KFeO₂ (Pbca) by BLYP → unit cell volume (Z = 16) 1062 Å³
GaAl₂P₃ (C222) by r2SCAN meta-GGA → unit cell volume 491.2 Å³, number of formula units Z 4
GeSi3O8 (R3m) by DFT (PBEsol) → unit cell volume (hexagonal axes) 647.9 Å³, number of atoms in the cell 36, volume per atom 18.00 Å³
PrBiTe₂Cl₂ (P4mm) by PBE+D3(BJ) → unit cell volume 164.1 Å³, number of atoms in the cell 6